Calculated properties

We ran HSE06 + SOC on Ag2MgSnTe4 [#121] and found that its intrinsic a-axis thermopower at 600 K is -303 μV/K, its intrinsic a-axis thermopower at 900 K is -175 μV/K, its Seebeck coefficient along c at zero doping and T = 600 K is -274 μV/K and its Seebeck coefficient along c at zero doping and T = 900 K is -81 μV/K. We ran r2SCAN + SOC on K3Cu3P2 [R-3m] (remark: The undoped crystal's own electrons and holes change the coefficient by 10 μV/K or more up to 10¹⁸ per cm³ at 900 K, and the second set's often at heavier doping and lower temperature too. Those values hang on the gap, and on giving electrons and holes the same relaxation time. r2SCAN usually makes a gap too narrow. HSE06 gives these bands a gap of 2.08 eV) and found that its Seebeck coefficient α at 900 K without doping is -604 μV/K. We ran r2SCAN + SOC on orthorhombic antiperovskite Ca3GeO [#62] (remark: The undoped crystal's own electrons and holes change the coefficient by 10 μV/K or more up to 10¹⁸ per cm³ at 600 K and up to 10¹⁹ at 900 K, and the second set's often at heavier doping and lower temperature too. Those values hang on the gap, and on giving electrons and holes the same relaxation time. r2SCAN usually makes a gap too narrow. HSE06 gives these bands a gap of 0.65 eV) and found that its Seebeck coefficient along c at zero doping and T = 600 K is 19 μV/K and its Seebeck coefficient along c at zero doping and T = 900 K is 33 μV/K. When Ga2AlTe3 [#12] is calculated with r2SCAN + SOC, the undoped Seebeck coefficient along the best-conducting direction at 900 K is -301 μV/K, the Seebeck coefficient S of the undoped material at 900 K along the axis of second-highest conductivity is 512 μV/K and the undoped Seebeck coefficient along the third-best conducting direction at 900 K is -747 μV/K. When BaYAgTe3 [#63] is calculated with HSE06 + SOC, the intrinsic a-axis thermopower at 600 K is -79 μV/K, the intrinsic a-axis thermopower at 900 K is -129 μV/K, the Seebeck coefficient S_b of the undoped material at 900 K is 17 μV/K, the Seebeck coefficient along c at zero doping and T = 600 K is 460 μV/K and the Seebeck coefficient along c at zero doping and T = 900 K is 337 μV/K. When BaSr3Sb2O [#107] is calculated with r2SCAN + SOC (remark: The undoped crystal's own electrons and holes change the coefficient by 10 μV/K or more up to 10¹⁸ per cm³ at 900 K, and the second set's often at heavier doping and lower temperature too. Those values hang on the gap, and on giving electrons and holes the same relaxation time. r2SCAN usually makes a gap too narrow. HSE06 gives these bands a gap of 1.13 eV), the Seebeck coefficient α at 600 K without doping is -154 μV/K and the Seebeck coefficient α at 900 K without doping is -147 μV/K. When orthorhombic Sr2Si is calculated with r2SCAN + SOC (remark: The undoped crystal's own electrons and holes change the coefficient by 10 μV/K or more up to 10¹⁸ per cm³ at 600 K and up to 10¹⁹ at 900 K, and the second set's often at heavier doping and lower temperature too. Those values, of which some even have their sign reversed, hang on the gap, and on giving electrons and holes the same relaxation time. r2SCAN usually makes a gap too narrow), the intrinsic a-axis thermopower at 600 K is -121 μV/K, the intrinsic a-axis thermopower at 900 K is -172 μV/K, the Seebeck coefficient S_b of the undoped material at 600 K is -316 μV/K, the Seebeck coefficient S_b of the undoped material at 900 K is -265 μV/K, the Seebeck coefficient along c at zero doping and T = 600 K is -379 μV/K and the Seebeck coefficient along c at zero doping and T = 900 K is -296 μV/K. When SnTeSe4 [#12] is calculated with r2SCAN + SOC (remark: The undoped crystal's own electrons and holes change the coefficient by 10 μV/K or more up to 10¹⁸ per cm³ at 300 K, up to 10¹⁹ at 600 K and up to 10²⁰ at 900 K, and the second set's often at heavier doping and lower temperature too. Those values, of which some even have their sign reversed, hang on the gap, and on giving electrons and holes the same relaxation time. r2SCAN usually makes a gap too narrow. HSE06 gives these bands a gap of 0.47 eV), the undoped Seebeck coefficient along the third-best conducting direction at 300 K is -63 μV/K, the undoped Seebeck coefficient along the third-best conducting direction at 600 K is 5 μV/K and the undoped Seebeck coefficient along the third-best conducting direction at 900 K is 33 μV/K. We ran HSE06 + SOC on In5SnSb3Te [#1] and found that its undoped Seebeck coefficient along the best-conducting direction at 300 K is -166 μV/K, its undoped Seebeck coefficient along the best-conducting direction at 600 K is -99 μV/K, its undoped Seebeck coefficient along the best-conducting direction at 900 K is -80 μV/K, its Seebeck coefficient S of the undoped material at 300 K along the axis of second-highest conductivity is -180 μV/K, its Seebeck coefficient S of the undoped material at 600 K along the axis of second-highest conductivity is -104 μV/K and its Seebeck coefficient S of the undoped material at 900 K along the axis of second-highest conductivity is -85 μV/K. We ran r2SCAN + SOC on In3AsTe3 [#8] (remark: The undoped crystal's own electrons and holes change the coefficient by 10 μV/K or more up to 10¹⁸ per cm³ at 300 K, up to 10¹⁹ at 600 K and up to 10²⁰ at 900 K, and the second set's often at heavier doping and lower temperature too. Those values, of which some even have their sign reversed, hang on the gap, and on giving electrons and holes the same relaxation time. r2SCAN usually makes a gap too narrow. HSE06 gives these bands a gap of 0.37 eV) and found that its undoped Seebeck coefficient along the third-best conducting direction at 300 K is -219 μV/K, its undoped Seebeck coefficient along the third-best conducting direction at 600 K is -161 μV/K and its undoped Seebeck coefficient along the third-best conducting direction at 900 K is -150 μV/K. We ran r2SCAN + SOC on Ga2Te5 [#87] (remark: The undoped crystal's own electrons and holes change the coefficient by 10 μV/K or more up to 10¹⁸ per cm³ at 900 K, and the second set's often at heavier doping and lower temperature too. Those values hang on the gap, and on giving electrons and holes the same relaxation time. r2SCAN usually makes a gap too narrow. HSE06 gives these bands a gap of 1.44 eV) and found that its Seebeck coefficient α at 600 K without doping is -345 μV/K and its Seebeck coefficient α at 900 K without doping is -216 μV/K. We ran r2SCAN + SOC on Ba3SrSi2 [#26] (remark: The undoped crystal's own electrons and holes change the coefficient by 10 μV/K or more up to 10¹⁹ per cm³ at 600 K and up to 10²⁰ at 900 K, and the second set's often at heavier doping and lower temperature too. Those values, of which some even have their sign reversed, hang on the gap, and on giving electrons and holes the same relaxation time. r2SCAN usually makes a gap too narrow. HSE06 gives these bands a gap of 0.60 eV) and found that its Seebeck coefficient along c at zero doping and T = 300 K is -410 μV/K, its Seebeck coefficient along c at zero doping and T = 600 K is -185 μV/K and its Seebeck coefficient along c at zero doping and T = 900 K is -167 μV/K. We ran r2SCAN + SOC on sulvanite-type Cu3TaTe4 (remark: The undoped crystal's own electrons and holes change the coefficient by 10 μV/K or more up to 10¹⁸ per cm³ at 900 K, and the second set's often at heavier doping and lower temperature too. Those values hang on the gap, and on giving electrons and holes the same relaxation time. r2SCAN usually makes a gap too narrow. HSE06 gives these bands a gap of 1.58 eV) and found that its Seebeck coefficient α at 600 K without doping is 398 μV/K and its Seebeck coefficient α at 900 K without doping is 258 μV/K. We ran r2SCAN + SOC on Sr2MgSbAs [#36] and found that its Seebeck coefficient α at 600 K without doping is -330 μV/K and its Seebeck coefficient α at 900 K without doping is -245 μV/K. When CuGeIrS4 [#74] is calculated with r2SCAN + SOC (remark: The undoped crystal's own electrons and holes change the coefficient by 10 μV/K or more up to 10¹⁹ per cm³ at 900 K, and the second set's often at heavier doping and lower temperature too. Those values, of which some even have their sign reversed, hang on the gap, and on giving electrons and holes the same relaxation time. r2SCAN usually makes a gap too narrow. HSE06 gives these bands a gap of 1.37 eV), the intrinsic a-axis thermopower at 600 K is -585 μV/K, the intrinsic a-axis thermopower at 900 K is -419 μV/K, the Seebeck coefficient S_b of the undoped material at 600 K is 213 μV/K, the Seebeck coefficient S_b of the undoped material at 900 K is 26 μV/K, the Seebeck coefficient along c at zero doping and T = 600 K is -440 μV/K and the Seebeck coefficient along c at zero doping and T = 900 K is -348 μV/K. We ran DFT-HSE06 on Ga7Te10 [#155] and found that its Seebeck coefficient α at 900 K without doping is -443 μV/K. We ran HSE06 + SOC on InI [#63] and found that its intrinsic a-axis thermopower at 900 K is -285 μV/K, its Seebeck coefficient S_b of the undoped material at 900 K is -320 μV/K and its Seebeck coefficient along c at zero doping and T = 900 K is 160 μV/K. We ran r2SCAN + SOC on AsSe2 [C2/m] (remark: The undoped crystal's own electrons and holes change the coefficient by 10 μV/K or more up to 10¹⁹ per cm³ at 900 K, and the second set's often at heavier doping and lower temperature too. Those values hang on the gap, and on giving electrons and holes the same relaxation time. r2SCAN usually makes a gap too narrow. HSE06 gives these bands a gap of 1.06 eV) and found that its Seebeck coefficient α at 600 K without doping is 29 μV/K and its Seebeck coefficient α at 900 K without doping is 19 μV/K. We ran r2SCAN + SOC on Ba3Sb2P [#189] (remark: The undoped crystal's own electrons and holes change the coefficient by 10 μV/K or more up to 10¹⁹ per cm³ at 600 K and up to 10²⁰ at 900 K, and the second set's often at heavier doping and lower temperature too. Those values, of which some even have their sign reversed, hang on the gap, and on giving electrons and holes the same relaxation time. r2SCAN usually makes a gap too narrow. HSE06 gives these bands a gap of 0.62 eV) and found that its Seebeck coefficient α at 300 K without doping is -439 μV/K, its Seebeck coefficient α at 600 K without doping is -313 μV/K and its Seebeck coefficient α at 900 K without doping is -280 μV/K. When Zr2Pd2InBi [#122] is calculated with r2SCAN + SOC (remark: The undoped crystal's own electrons and holes change the coefficient by 10 μV/K or more up to 10¹⁹ per cm³ at 600 K and up to 10²⁰ at 900 K, and the second set's often at heavier doping and lower temperature too. Those values, of which some even have their sign reversed, hang on the gap, and on giving electrons and holes the same relaxation time. HSE06 gives these bands a gap of 0.56 eV), the Seebeck coefficient α at 300 K without doping is -222 μV/K, the Seebeck coefficient α at 600 K without doping is -141 μV/K and the Seebeck coefficient α at 900 K without doping is -120 μV/K. We ran HSE06 + SOC on Sc2Te3 [#12] and found that its Seebeck coefficient α at 300 K without doping is 36 μV/K, its Seebeck coefficient α at 600 K without doping is 7 μV/K and its Seebeck coefficient α at 900 K without doping is 0 μV/K. When BiOS [#139] is calculated with HSE06 + SOC, the Seebeck coefficient α at 600 K without doping is -118 μV/K and the Seebeck coefficient α at 900 K without doping is -86 μV/K. We ran HSE06 + SOC on HfS2 [R-3m] and found that its Seebeck coefficient α at 900 K without doping is -302 μV/K. We ran HSE06 + SOC on Ca3BiAs [#59] and found that its intrinsic a-axis thermopower at 600 K is -134 μV/K, its intrinsic a-axis thermopower at 900 K is -104 μV/K, its Seebeck coefficient S_b of the undoped material at 600 K is 515 μV/K, its Seebeck coefficient S_b of the undoped material at 900 K is 352 μV/K, its Seebeck coefficient along c at zero doping and T = 600 K is -977 μV/K and its Seebeck coefficient along c at zero doping and T = 900 K is -723 μV/K. We ran r2SCAN + SOC on AuSeO3 [#2] (remark: The undoped crystal's own electrons and holes change the coefficient by 10 μV/K or more up to 10¹⁸ per cm³ at 900 K, and the second set's often at heavier doping and lower temperature too. Those values hang on the gap, and on giving electrons and holes the same relaxation time. r2SCAN usually makes a gap too narrow. HSE06 gives these bands a gap of 2.17 eV) and found that its Seebeck coefficient α at 600 K without doping is -99 μV/K and its Seebeck coefficient α at 900 K without doping is -55 μV/K. When hexagonal BaTiSe3 is calculated with r2SCAN + SOC (remark: The undoped crystal's own electrons and holes change the coefficient by 10 μV/K or more up to 10²¹ per cm³ at 300 K, up to 10²¹ at 600 K and up to 10²¹ at 900 K, and the second set's often at heavier doping and lower temperature too. Those values, of which some even have their sign reversed, hang on the overlap, and on giving electrons and holes the same relaxation time. r2SCAN can close a real gap. HSE06 gives these bands no gap), the intrinsic a-axis thermopower at 300 K is 44 μV/K, the intrinsic a-axis thermopower at 600 K is 98 μV/K, the intrinsic a-axis thermopower at 900 K is 134 μV/K, the Seebeck coefficient along c at zero doping and T = 300 K is -68 μV/K, the Seebeck coefficient along c at zero doping and T = 600 K is -75 μV/K and the Seebeck coefficient along c at zero doping and T = 900 K is -56 μV/K. We ran HSE06 + SOC on Sr5Bi2Te2S6 [#164] and found that its intrinsic a-axis thermopower at 300 K is -555 μV/K, its intrinsic a-axis thermopower at 600 K is -332 μV/K and its intrinsic a-axis thermopower at 900 K is -244 μV/K. We ran HSE06 + SOC on Au2SnS3 [#36] and found that its Seebeck coefficient α at 900 K without doping is -169 μV/K. When Zn2Si2AsP3 [#5] is calculated with HSE06 + SOC, the Seebeck coefficient α at 900 K without doping is -132 μV/K. We ran HSE06 + SOC on Mg2ZnN2 [#139] and found that its intrinsic a-axis thermopower at 900 K is -165 μV/K and its Seebeck coefficient along c at zero doping and T = 900 K is -424 μV/K. When Ba6BiP3 [P21/m] is calculated with r2SCAN + SOC (remark: The undoped crystal's own electrons and holes change the coefficient by 10 μV/K or more up to 10¹⁸ per cm³ at 600 K and up to 10¹⁹ at 900 K, and the second set's often at heavier doping and lower temperature too. Those values hang on the gap, and on giving electrons and holes the same relaxation time. r2SCAN usually makes a gap too narrow. HSE06 gives these bands a gap of 0.78 eV), the undoped Seebeck coefficient along the best-conducting direction at 300 K is 288 μV/K, the undoped Seebeck coefficient along the best-conducting direction at 600 K is 288 μV/K, the undoped Seebeck coefficient along the best-conducting direction at 900 K is 242 μV/K, the Seebeck coefficient S of the undoped material at 300 K along the axis of second-highest conductivity is -639 μV/K, the Seebeck coefficient S of the undoped material at 600 K along the axis of second-highest conductivity is -415 μV/K and the Seebeck coefficient S of the undoped material at 900 K along the axis of second-highest conductivity is -345 μV/K. When NdTe2 [#129] is calculated with r2SCAN + SOC (remark: The undoped crystal's own electrons and holes change the coefficient by 10 μV/K or more up to 10²⁰ per cm³ at 300 K, up to 10²¹ at 600 K and up to 10²¹ at 900 K, and the second set's often at heavier doping and lower temperature too. Those values, of which some even have their sign reversed, hang on the overlap, and on giving electrons and holes the same relaxation time. r2SCAN can close a real gap), the intrinsic a-axis thermopower at 300 K is 1 μV/K, the intrinsic a-axis thermopower at 600 K is 2 μV/K, the intrinsic a-axis thermopower at 900 K is 1 μV/K, the Seebeck coefficient along c at zero doping and T = 300 K is -18 μV/K, the Seebeck coefficient along c at zero doping and T = 600 K is -38 μV/K and the Seebeck coefficient along c at zero doping and T = 900 K is -51 μV/K.